Simulation summary

## Cs₂KAlP₂ (Ibam, orthorhombic)
r2SCAN+rVV10 results
mean Bader charge (Cs): 0.69 e
mean Bader charge (K): 0.72 e
mean Bader charge (Al): 2.06 e
mean Bader charge (P): -2.08 e

## Ta₃GaN (Cmcm, orthorhombic)
r²SCAN results
mean Bader charge (Ta): 1.00 e
mean Bader charge (Ga): -1.14 e
mean Bader charge (N): -1.86 e